Calculated properties

K substituting for Ba in NaBa3RuO6 in R-3c (1 in 12) was studied in HSE06 (remark: not the ground state), where its calculated width of the largest electronic gap close to EF equals 1.754 eV, its total magnetic moment per cell equals 11 μ_B and its max. atomic spin moment ms equals 1.811 μ_B.
Ca2Rh3Cu intermetallic in R-3m, rhombohedral was studied in PBEsol, where its lowest zone-center optical phonon frequency (negative if imaginary) equals 100.3 cm⁻¹.
Within r²SCAN and r²SCAN+rVV10, Li2Sn(OH)6·2H2O in P21/c, monoclinic is found to have a total (electronic + ionic) dielectric constant of 5.6.
Co2Ge2Si in P-3m1, trigonal was studied in SevenNet-l3i5 (machine-learned potential), where its lowest zone-center optical phonon frequency (negative if imaginary) equals 109.3 cm⁻¹.